Computed values

Zn vacancy in ZnIn2Se2S2 (P1) was studied in r²SCAN+rVV10 with HSE06 band edges (remark: further charges may be stable), where its zero-phonon line for electron capture in charge state -1 equals 0.88 eV, its lattice reorganization energy λ (e⁻ capture, initial q = -1) equals 0.37 eV, its mean phonon energy ħω for electron capture at q = -1 equals 21 meV, its S (Huang–Rhys, lower bound) for e⁻ capture at q = -1 equals 17.5, its classical CC-diagram barrier to nonradiative electron trapping by a defect of charge -1 equals 0.18 eV and its peak emission energy E_em for electron capture at charge -1 (if radiative) equals 0.52 eV.
Within DFT (r2SCAN), La2Pd5Si2 (P4/mmm) is found to have an elastic stiffness constant C11 of 156 GPa, an elastic stiffness constant C12 of 94.3 GPa, an elastic stiffness constant C13 of 103 GPa, an elastic stiffness constant C33 of 171 GPa, an elastic stiffness constant C44 of 56.1 GPa and an elastic stiffness constant C66 of 42.0 GPa.
Sc6In2B (Fm-3m) was studied in DFT (r2SCAN), where its reflection dip wavelength λ_dip equals 490 nm and its R_min at the reflectivity dip equals 42 %.
CsNa2Bi (Pmmn) (uniaxial [010] strain of -1%) was studied in DFT (PBEsol), where its cell volume per atom equals 40 Å^3/atom.
Within r²SCAN+rVV10, TiC(100) on δ-NbN(100) is found to have a W_sep of 4.15 J/m^2, a shortest interatomic distance across the interface of 2.16 Å and a contact potential difference of 1.28 eV.
Within DFT (r2SCAN), titanium replacing silicon (Ti_Si) in 4H-SiC is found to have an E(0/−) - E_VBM of 2.75 eV. When SiC (4H, P63mc) is measured, the defect level below the conduction band is 0.11 eV (for Ti, acceptor, shallower of two Ti levels).
Co3Sn2Sb (P4/mmm) was studied in hybrid DFT (HSE06), where its spin polarisation near the Fermi level equals 10.82 % and its maximum local spin moment equals 1.521 μB.
Fe2Pt (C2/m) (at 6 GPa) was studied in DFT (r2SCAN), where its DOS within ~0.2 eV of E_F equals 0.623 states/eV per atom, its spin polarisation near the Fermi level equals -55.65 % and its maximum local spin moment equals 3.023 μB.
Within r²SCAN+rVV10, the (010) surface of OsBr4 (Pbca) (half a layer of Br termination above half a layer of Br and Os) is found to have a tensile surface stress τ averaged over in-plane directions of 0.0 N/m.
Within DFT (r2SCAN), rock-salt ThC (Fm-3m) is found to have a cell volume per atom of 19 Å^3/atom.
La2Ti3O9 (C2/m) was studied in DFT (r2SCAN) (remark: has imaginary modes), where its maximum imaginary frequency in the phonon spectrum (given as negative) equals -122 cm^-1, its highest lattice vibrational frequency equals 893 cm^-1 and its highest LO phonon frequency at Γ equals 890 cm^-1.
Within r²SCAN+U+rVV10, Cs3Cr2Br9 (P63/mmc) is found to have a m* of holes parallel to the (001) plane of 3.0 m_e and a hole mass parallel to the c-axis of 6.6 m_e.
Within DFT (PBEsol), YSc2AlN4 (Cmmm) is found to have a lowest optical-branch frequency at the BZ center (negative for an imaginary mode) of 127.4 cm^-1.
Nb2WS4Se2 (Cm) was studied in r²SCAN+D3(BJ), where its mean interlayer spacing ⟨d⟩ equals 6.188 Å.
Within DFT (r2SCAN), Ti10ZnSb5 (I422) is found to have a density of states at the Fermi level with spin-orbit coupling of 0.82 per eV per atom.
Within r²SCAN shifted to the HSE06 gap, minium (Pb3O4) is found to have a n_⊥c (λ = 589 nm) of 2.50 and a n_c(589 nm) of 2.40. Experiment gives Pb3O4 (P42/mbc) a refractive index of 2.42 (minium, at 589 nm, in the basal plane) and a refractive index of 2.44 (at 670.8 nm, along c).